r2SCAN+rVV10 predicts that a-AlOxNy (O:N = 61:39) (remark: a learned potential made the glass) has a density of 3.06 g/cm3.
r2SCAN predicts that tetragonal Cu4IrO4 (I4/m) has a density of 7.10 g/cm3, a formation energy ΔE_cp relative to the most competing phases of 270 meV atom⁻¹, a crystal binding energy relative to isolated atoms of 4.20 eV per atom and a total density of states (TDOS) at E_F of 0.33 per eV per atom.
r2SCAN+rVV10 gives a-SiCaAlOxNy (Si:Ca:Al = 67:19:14, O:N = 46:54) (remark: a learned potential made the glass) a density of 2.933 g/cm3, a Young modulus of 151.920 GPa, an avg. CN of cations of 4.437, a mean nearest-neighbour bond distance of 1.919 Å and a ΔE_form of -2.034 eV per atom.
r2SCAN+rVV10 gives a-Si0.77Al0.15Na0.08O1.805 (remark: a learned potential made the glass; the cells have voids) a density of 2.30 g/cm3.